DFT results

With r2SCAN, from the elastic constants, we obtain for rhombohedral CuBe3AlO5 (R3m, rhombohedral) a vL (polycrystal) of 9.58 km s⁻¹, a transverse elastic wave velocity vt of the polycrystalline material of 5.53 km s⁻¹ and a Debye temperature (TD) derived from the elastic tensor of 904 K.
Calculations on Ba3Al3NbSi2O14 (P321) with r2SCAN, from the elastic constants yield a vL (polycrystal) of 6.24 km s⁻¹, a transverse elastic wave velocity vt of the polycrystalline material of 3.45 km s⁻¹ and a Debye temperature (TD) derived from the elastic tensor of 474 K.